Simulation summary

| crystal | symmetry | method | rms atomic displacement of copper per Cartesian direction at 0 K [angstrom] | rms atomic displacement of magnesium per Cartesian direction at 0 K [angstrom] | rms atomic displacement of germanium per Cartesian direction at 0 K [angstrom] | rms atomic displacement of tellurium per Cartesian direction at 0 K [angstrom] |
|---|---|---|---|---|---|---|
| Cu2MgGeTe4 | I-42m | r2SCAN+rVV10 | 0.053 | 0.063 | 0.043 | 0.041 |